Simulation summary

We ran PBE on C2 Ti1 V1 (R-3m) and found that its unit cell volume (hexagonal axes, 12 atoms) is 114.3 Å³.
We ran r2SCAN on Ag2 Al1 La4 Zn1 (R-3m) and found that its unit cell volume (hexagonal axes) is 663.8 Å³ and its number of atoms in the cell is 24.
When Cd1 S5 Zn4 (R3m) is calculated with r2SCAN+rVV10, the unit cell volume (hexagonal axes) is 612.3 Å³, the number of formula units Z is 3 and the volume per atom is 20.41 Å³.
When cubic BaSnO₃ is calculated with MACE-MPA-0 (machine-learned potential), the unit cell volume is 73.25 Å³ and the number of formula units Z is 1.